DFT results

GaTi2N (R-3m)
functional: r2SCAN
energy above hull: 51 meV/atom
cohesive energy: 5.52 eV/atom
states at Fermi level: 0.41 per eV per atom
unenhanced Sommerfeld coefficient: 3.88 mJ/(mol K²)
density: 5.77 g/cm³
experiment: GaTi2N (hexagonal, P63/mmc): density 5.75 g/cm³ (calculated from lattice parameters)

Al3Mn2Mo4C3 (C2/c)
functional: r2SCAN
energy above hull: 83 meV/atom
cohesive energy: 5.37 eV/atom
states at Fermi level: 0.49 per eV per atom
unenhanced Sommerfeld coefficient: 13.8 mJ/(mol K²)
density: 6.62 g/cm³

Ca4Ba2N (I4/mmm)
functional: r2SCAN
energy above hull: 62 meV/atom
cohesive energy: 2.78 eV/atom
states at Fermi level: 0.59 per eV per atom
unenhanced Sommerfeld coefficient: 9.66 mJ/(mol K²)
density: 2.55 g/cm³

Sn2IrCa8 (C2/m)
functional: r2SCAN
energy above hull: 53 meV/atom
cohesive energy: 3.25 eV/atom
states at Fermi level: 0.47 per eV per atom
unenhanced Sommerfeld coefficient: 12.3 mJ/(mol K²)
density: 3.71 g/cm³
formation energy with spin-orbit coupling: -0.486 eV/atom

CaRuO3 (calcium ruthenium trioxide) (Pnma)
functional: r2SCAN
energy above hull: 0.0 meV/atom
cohesive energy: 5.46 eV/atom
states at Fermi level: 0.37 per eV per atom
unenhanced Sommerfeld coefficient: 4.35 mJ/(mol K²)
density: 5.54 g/cm³
experiment: Sommerfeld coefficient 84 mJ/(mol K²) (polycrystal, specific heat)

SnCeTl2Te4 (P2/m)
functional: r2SCAN+rVV10
energy above hull: 37 meV/atom
cohesive energy: 3.56 eV/atom
states at Fermi level: 0.92 per eV per atom
unenhanced Sommerfeld coefficient: 17.28 mJ/(mol K²)
density: 7.06 g/cm³
formation energy with spin-orbit coupling: -0.708 eV/atom

ZrTi4Cu (P4/mmm)
functional: r2SCAN
energy above hull: 57 meV/atom
cohesive energy: 4.72 eV/atom
states at Fermi level: 0.87 per eV per atom
unenhanced Sommerfeld coefficient: 12.30 mJ/(mol K²)
density: 5.56 g/cm³

HfZrAu (P4/mmm)
functional: r2SCAN
energy above hull: 5 meV/atom
cohesive energy: 5.62 eV/atom
states at Fermi level: 0.37 per eV per atom
unenhanced Sommerfeld coefficient: 2.64 mJ/(mol K²)
density: 12.47 g/cm³
formation energy with spin-orbit coupling: -0.476 eV/atom

La8GeSe4S3 (R-3m)
functional: r2SCAN+rVV10
energy above hull: 9 meV/atom
cohesive energy: 5.84 eV/atom
states at Fermi level: 0.47 per eV per atom
unenhanced Sommerfeld coefficient: 17.8 mJ/(mol K²)
density: 6.04 g/cm³

NiY2 (Cmc2_1)
functional: r2SCAN
energy above hull: 45 meV/atom
cohesive energy: 4.51 eV/atom
states at Fermi level: 0.97 per eV per atom
unenhanced Sommerfeld coefficient: 6.87 mJ/(mol K²)
density: 5.35 g/cm³

ScTi2In (Cmcm)
functional: r2SCAN
energy above hull: 33 meV/atom
cohesive energy: 4.19 eV/atom
states at Fermi level: 0.48 per eV per atom
unenhanced Sommerfeld coefficient: 4.56 mJ/(mol K²)
density: 5.24 g/cm³

Cu2Rb2CsCl6 (C2/m)
functional: r2SCAN+U+rVV10
energy above hull: 72 meV/atom
states at Fermi level: 0.51 per eV per atom
unenhanced Sommerfeld coefficient: 13.2 mJ/(mol K²)
density: 3.05 g/cm³

NbHf2Si2 (P4/mbm)
functional: r2SCAN
energy above hull: 0.0 meV/atom
cohesive energy: 6.56 eV/atom
states at Fermi level: 0.34 per eV per atom
unenhanced Sommerfeld coefficient: 3.95 mJ/(mol K²)
density: 9.75 g/cm³
formation energy with spin-orbit coupling: -0.865 eV/atom

ReHoSr2O6 (Fm-3m)
functional: r2SCAN
energy above hull: 52 meV/atom
states at Fermi level: 0.34 per eV per atom
unenhanced Sommerfeld coefficient: 8.0 mJ/(mol K²)
density: 7.37 g/cm³
net moment without 4f moments: 2 μB per formula unit
formation energy with spin-orbit coupling: -2.877 eV/atom

IrNi3Hf2Si4 (P-4m2)
functional: r2SCAN
energy above hull: 21 meV/atom
cohesive energy: 6.06 eV/atom
states at Fermi level: 0.30 per eV per atom
unenhanced Sommerfeld coefficient: 7.0 mJ/(mol K²)
density: 10.12 g/cm³
formation energy with spin-orbit coupling: -0.809 eV/atom

IrCr3N (Pm-3m)
functional: r2SCAN
energy above hull: 94 meV/atom
cohesive energy: 4.83 eV/atom
states at Fermi level: 0.59 per eV per atom
unenhanced Sommerfeld coefficient: 6.95 mJ/(mol K²)
density: 10.29 g/cm³
formation energy with spin-orbit coupling: -0.350 eV/atom